First-principles data

compound & space group & case & method & remark & result \\
\hline
Mg$_4$PtZn$_3$ & No. 123 & - & r²SCAN & - & nearest neighbours (Mg–Pt) 2.72 Å; nearest neighbours (Mg–Zn) 2.81 Å \\
NaCd$_2$F$_5$ & No. 63 & - & r²SCAN & - & field gradient Vzz (Na) 0.77 ×10²¹ V/m²; field gradient's asymmetry (Na) 0.10; quadrupole coupling size (Na) 1.93 MHz; highest NQR line (Na) 0.968 MHz; field gradient Vzz (Cd) -3.90 ×10²¹ V/m²; field gradient's asymmetry (Cd) 0.75 \\
B-Ta2O5 & C2/c & Fe on Ta's site, in the growth that favours it most & r2SCAN with HSE06 band edges & - & formation energy with Fermi level in mid gap 1.30 eV \\
V3Zn2 & I4/mmm & - & r²SCAN & - & volume 13.7 Å³/atom \\
Al$_2$SnS$_4$ & No. 66 & free holes & r2SCAN+SOC & - & highest power factor over relaxation time (300 K) 9.3 ×10¹⁰ W/(m K² s); highest power factor over relaxation time (600 K) 21 ×10¹⁰ W/(m K² s); highest power factor over relaxation time (900 K) 30 ×10¹⁰ W/(m K² s) \\
Cu$_2$InGaSe$_4$ & No. 121 & - & r2SCAN+SOC & The undoped crystal's own electrons and holes change the coefficient by 10 μV/K or more up to 10¹⁹ per cm³ at 300 K, up to 10¹⁹ at 600 K and up to 10²⁰ at 900 K, and the second set's often at heavier doping and lower temperature too. Those values, of which some even have their sign reversed, hang on the gap, and on giving electrons and holes the same relaxation time. r2SCAN usually makes a gap too narrow. HSE06 gives these bands a gap of 0.78 eV & undoped Seebeck coefficient with scattering by density of states (300 K) -108 μV/K; undoped Seebeck coefficient with scattering by density of states (600 K) -59 μV/K; undoped Seebeck coefficient with scattering by density of states (900 K) -45 μV/K \\
AlAsO$_3$ & No. 148 & - & r2SCAN+rVV10 & - & calculated layer band gap 5.22 eV; calculated layer least direct gap 5.66 eV \\
MgCd$_2$P$_2$ & No. 164 & - & HSE06 & doubtful: it includes the strain energy of another functional's geometry & formation energy -0.26 eV/atom \\
Sr$_2$Pd$_4$AlGe$_3$ & No. 115 & - & r²SCAN & - & plasma frequency 4.68 eV; rms Fermi velocity 5.61 ×10⁵ m/s; resistivity times mean free path 13.1 ×10⁻¹⁶ Ω m²; lowest plasma frequency 3.48 eV; highest plasma frequency 5.17 eV; resistivity times mean free path along best axis 10.4 ×10⁻¹⁶ Ω m² \\
Sc$_3$Ru$_2$Al & No. 123 & - & r2SCAN+D3(BJ) & - & density of states within about 0.2 eV of the Fermi level 0.467 states/eV per atom \\
USnSe$_4$ & No. 12 & - & r2SCAN+rVV10 & - & calculated band gap 0.00 eV \\
C$_{11}$H$_9$Cl$_2$NO$_5$ & No. 2 & - & HSE06 & - & calculated band gap 2.35 eV \\